We ran DFT (r2SCAN) on Na2Pt3In (R-3m) and found that its average Bader volume per Na atom is 8.8 Å3, its average Bader volume per Pt atom is 25.5 Å3 and its average Bader volume per In atom is 19.5 Å3.
When Al2AuLa2 (C2/m) is calculated with DFT (r2SCAN), the average Bader volume per La atom is 25.4 Å3, the average Bader volume per Au atom is 32.9 Å3 and the average Bader volume per Al atom is 22.4 Å3.
We ran r2SCAN+rVV10 on AgSr3N (Pm-3m) and found that its average Bader volume per Sr atom is 22.1 Å3, its average Bader volume per Ag atom is 52.4 Å3 and its average Bader volume per N atom is 21.5 Å3.
We ran DFT (r2SCAN) on SrPdPt2Ga2 (P-3m1) and found that its average Bader volume per Sr atom is 18.9 Å3, its average Bader volume per Pd atom is 16.6 Å3, its average Bader volume per Pt atom is 25.6 Å3 and its average Bader volume per Ga atom is 14.3 Å3.
We ran r2SCAN+rVV10 on GeAsS (Pnna) and found that its average Bader volume per Ge atom is 16.1 Å3, its average Bader volume per As atom is 26.1 Å3 and its average Bader volume per S atom is 30.3 Å3.
When Be3K2SiAs4 (C222) is calculated with DFT (r2SCAN), the average Bader volume per K atom is 21.0 Å3, the average Bader volume per Be atom is 2.7 Å3, the average Bader volume per Si atom is 12.1 Å3 and the average Bader volume per As atom is 35.5 Å3.
We ran r2SCAN+U+rVV10 on GeVI4 (C2/m) and found that its average Bader volume per Ge atom is 18.8 Å3, its average Bader volume per V atom is 13.6 Å3 and its average Bader volume per I atom is 43.1 Å3.
When Mo2W3V2 (C2/m) is calculated with DFT (r2SCAN), the average Bader volume per V atom is 10.6 Å3, the average Bader volume per W atom is 17.5 Å3 and the average Bader volume per Mo atom is 15.8 Å3.
When Sn3Pt4NiLa2 (P-4m2) is calculated with DFT (r2SCAN), the average Bader volume per La atom is 22.3 Å3, the average Bader volume per Ni atom is 14.6 Å3, the average Bader volume per Pt atom is 24.9 Å3 and the average Bader volume per Sn atom is 19.1 Å3.
When Bi2CaSr2 (P-3m1) is calculated with r2SCAN+rVV10, the average Bader volume per Sr atom is 23.1 Å3, the average Bader volume per Ca atom is 18.0 Å3 and the average Bader volume per Bi atom is 63.3 Å3.
We ran DFT (r2SCAN) on Zn5Rh6B (Immm) and found that its average Bader volume per Rh atom is 15.5 Å3, its average Bader volume per Zn atom is 10.4 Å3 and its average Bader volume per B atom is 8.2 Å3.
We ran DFT (r2SCAN) on ZnIr4Hf2Sc (R-3m) and found that its average Bader volume per Sc atom is 9.1 Å3, its average Bader volume per Hf atom is 11.8 Å3, its average Bader volume per Ir atom is 21.5 Å3 and its average Bader volume per Zn atom is 11.4 Å3.
We ran DFT (r2SCAN) on AgMg2Y (Cmcm) and found that its average Bader volume per Y atom is 20.6 Å3, its average Bader volume per Mg atom is 12.7 Å3 and its average Bader volume per Ag atom is 45.3 Å3.
We ran DFT (r2SCAN) on Al5Fe6V (C2/m) and found that its average Bader volume per V atom is 10.1 Å3, its average Bader volume per Fe atom is 17.2 Å3 and its average Bader volume per Al atom is 6.6 Å3.
When SrPdP2O7 (Imma) is calculated with DFT (r2SCAN), the average Bader volume per Sr atom is 17.7 Å3, the average Bader volume per Pd atom is 15.9 Å3, the average Bader volume per P atom is 2.8 Å3 and the average Bader volume per O atom is 15.7 Å3.
We ran r2SCAN+rVV10 on ZnEuFrTe3 (Cmcm) and found that its average Bader volume per Fr atom is 44.0 Å3, its average Bader volume per Eu atom is 20.0 Å3, its average Bader volume per Zn atom is 16.9 Å3 and its average Bader volume per Te atom is 48.4 Å3.